DFT results

Within r2SCAN, NaN2 (P4/mmm, No. 123) is found to have a theoretical band gap of 0.00 eV. Within r2SCAN+rVV10, Na5AgTe3 (P3m1, No. 156) is found to have a net magnetic moment μ of 0.00 μB/atom. CsAgFeF6 (C2/c, No. 15) was studied in r2SCAN, where its theoretical band gap equals 0.78 eV. La2AgSeBr5 (Pm, No. 6) was studied in r2SCAN, where its ρ equals 5.64 g/cm^3, its E_compound − E_competing phases equals 57 meV atom⁻¹ and its cohesive energy (E_coh) equals 4.10 eV/atom. TiN (titanium nitride) was studied in r2SCAN, where its electron-phonon mass enhancement parameter λ equals 0.760 and its conduction-electron mean free path at room temperature equals 3.713 nm. LaAl2Sb2 (P-3m1) (on the lattice of LaAl2Ge2) was studied in PBEsol, where its density of states within about 0.2 eV of the Fermi energy equals 0.580 states/eV per atom, its free-carrier plasma energy averaged over all directions equals 5.135 eV, its intraband plasma frequency ωp (E ∥ ab) equals 5.391 eV, its c-axis Drude plasma frequency equals 4.582 eV, its direction-averaged resistivity scaling figure of merit (ρ0λ) equals 12.69 10⁻¹⁶ Ω m² and its basal-plane ρλ equals 11.51 10⁻¹⁶ Ω m². Experimentally, BeO (P63mc) has a band gap of 10.6 eV. Within GW (G₀W₀@PBE), wurtzite BeO (P63mc) is found to have a theoretical band gap of 10.40 eV. NaH2Se(SeH) (P21, No. 4) was studied in r2SCAN, where its enthalpy of formation equals -0.33 eV/atom.